Calculated properties

Crystal	Symmetry	Functional	Result
monoclinic Ta2Te3	No. 12	rev-vdW-DF2	cell volume 525.2 Å³; number of formula units Z 4; volume per atom 26.26 Å³
LiFePdF6	R3	r²SCAN+U	cell volume (hexagonal axes, Z = 3) 333.7 Å³; volume per atom 12.36 Å³
rhombohedral Hf2C	No. 166	DFT (PBEsol)	cell volume (hexagonal axes) 143.4 Å³; number of formula units Z 3
rhombohedral KBiSTe	No. 160	DFT (PBEsol)	cell volume (hexagonal axes, Z = 3) 372.0 Å³
rhombohedral CaY2GeO6	No. 148	MS1	cell volume (hexagonal axes) 384.0 Å³; number of atoms in the cell 30
monoclinic CaLuPd6Ge	No. 11	DFT (r2SCAN)	cell volume 317.3 Å³; number of atoms in the cell 18
Bi4As3Se	Pm	DFT (r2SCAN)	cell volume 227.9 Å³; number of atoms in the cell 8
orthorhombic AsGa2N3	No. 44	DFT (PBEsol)	cell volume 151.1 Å³; number of formula units Z 2; volume per atom 12.59 Å³
orthorhombic GaTeCl	No. 58	vdW-DF3-opt2	cell volume 342.6 Å³; number of formula units Z 4
RaPbCl2F2	P4mm	hybrid DFT (HSE06)	cell volume 138.4 Å³; number of atoms in the cell 6
orthorhombic K3SnBi2	No. 63	r²SCAN+rVV10	cell volume 785.5 Å³; number of atoms in the cell 24
orthorhombic InBAsP	No. 31	PET-MAD-S 1.6 (machine-learned potential)	cell volume (8 atoms) 150.8 Å³
tetragonal strontium molybdate	-	DFT (PBE)	cell volume 363.9 Å³; number of formula units Z 4
Hg2SeS	P-4m2	DFT (PBEsol)	cell volume 108.9 Å³; number of formula units Z 1
tetragonal Zr2N2O	No. 139	DFT (r2SCAN)	cell volume 178.3 Å³; number of formula units Z 2
LiBrF4	I-4	DFT (PBEsol)	cell volume (12 atoms) 194.4 Å³; volume per atom 16.20 Å³
orthorhombic Gd3InSi	No. 65	DFT (r2SCAN)	cell volume (20 atoms) 540.2 Å³
NbSnSSe3	P3m1	r²SCAN+rVV10	cell volume (Z = 1) 141.4 Å³
CaGe2As2S2	P-3m1	r²SCAN+rVV10	cell volume (7 atoms) 169.0 Å³; volume per atom 24.15 Å³
hexagonal VSn2	No. 181	DFT (r2SCAN)	cell volume (9 atoms) 177.5 Å³
hexagonal PdPo	No. 194	DFT (r2SCAN)	cell volume (Z = 2) 93.92 Å³; volume per atom 23.48 Å³
hexagonal FrCdCl3	No. 194	DFT (PBEsol)	cell volume (10 atoms) 303.3 Å³; volume per atom 30.33 Å³
K4Mg4SbP3	I4mm	DFT (PBEsol)	cell volume 632.5 Å³; number of formula units Z 2
tetragonal NaPuWO4(SO4)	No. 82	DFT (r2SCAN)	cell volume 307.9 Å³; number of formula units Z 2; volume per atom 12.83 Å³